DFT results

a learned potential, harmonic, on a structure that the potential relaxed and DFT didn't predicts that BaMgZnS3 (Pmn21, No. 31) has an upper-to-lower edge frequency ratio of the lowest phonon band gap (machine-learning potential, 1 if no gap) of 1, a zero-point energy from a machine-learned potential of 36.2 meV/atom and a vibrational entropy at 298 K by a learned potential of 192.6 J/(mol K).
r²SCAN+U gives γ-Fe2WO6 a lattice vibrational entropy at 50 K of 7.2 J/(mol K), a lattice vibrational entropy at 100 K of 33.3 J/(mol K), a lattice vibrational entropy at 200 K of 98.1 J/(mol K), a lattice vibrational entropy at 298 K of 158.4 J/(mol K), a lattice vibrational entropy at 600 K of 291.6 J/(mol K) and a lattice vibrational entropy at 1000 K of 400.5 J/(mol K).